Computed values

hybrid DFT (HSE06) gives C on P's site next to Se on P's site in zinc-blende InP (F-43m) a net spin moment (charge 0) of 0 μB.